Simulation summary

Formula & System & Functional & Remark & Metastable transition level ε(+4/+3) measured from the VBM [eV] & Metastable transition level ε(+3/+2) measured from the VBM [eV] & Metastable transition level ε(+2/+1) measured from the VBM [eV] & Metastable transition level ε(+1/0) measured from the VBM [eV] & Metastable transition level ε(0/-1) measured from the VBM [eV] \\
\hline
baddeleyite-type HfO$_{2}$ & complex of S on the O site and Y on the Hf site (SO–YHf) & r²SCAN & a level of S_O–Y_Hf may be missing & -0.12 & 1.23 & 0.59 & 1.73 & 1.22 \\